HSE run on Al2Ca4Ga4O14 in Cm finished: unit cell volume (48 atoms) = 739.7 Å³
r2SCAN+rVV10 run on BiCSbY4 in Cmcm finished: unit cell volume = 724.1 Å³, number of atoms in the cell = 28
r2SCAN+rVV10 run on CdCu2SSnTe3 in Cm finished: unit cell volume (16 atoms) = 436.8 Å³
PET-OMat-S (machine-learned potential) run on Ge5Si3 in P3m1 finished: unit cell volume = 179.3 Å³, number of atoms in the cell = 8
HSE06+D3 run on ErH2(BH4) in P-1 finished: unit cell volume = 125.8 Å³, number of formula units Z = 2
r²SCAN run on GeIr in Pnma finished: unit cell volume (8 atoms) = 125.4 Å³, volume per atom = 15.68 Å³
GGA-PBEsol run on Al6NiPt3 in P3m1 finished: unit cell volume (Z = 1) = 153.2 Å³, volume per atom = 15.32 Å³
r²SCAN run on BCNb in P-6m2 finished: unit cell volume = 111.1 Å³, number of atoms in the cell = 12
r²SCAN run on Pd13Y5 in Pm finished: unit cell volume (Z = 1) = 333.4 Å³
GFN1-xTB (tight binding) run on CSi3 in P-3m1 finished: unit cell volume (Z = 2) = 130.3 Å³
GGA-PBE run on FeH8Mg2Sr in P-3m1 finished: unit cell volume = 115.1 Å³, number of formula units Z = 1, volume per atom = 9.588 Å³
r²SCAN run on Ba3Ir6KO19 in R3 finished: unit cell volume (hexagonal axes) = 1257 Å³, number of formula units Z = 3
GGA-PBEsol run on In2VPO8 in Amm2 finished: unit cell volume = 309.0 Å³, number of formula units Z = 2, volume per atom = 12.87 Å³
PET-MAD-S 1.6 (machine-learned potential) run on SSe2Zn3 in Immm finished: unit cell volume (12 atoms) = 214.9 Å³
PET-MAD-S 1.6 (machine-learned potential) run on IrRuSi4Ti4 in C2/m finished: unit cell volume = 292.8 Å³, number of formula units Z = 2
r²SCAN run on Br2CaH2Sr in P4mm finished: unit cell volume = 124.3 Å³, number of formula units Z = 1, volume per atom = 20.71 Å³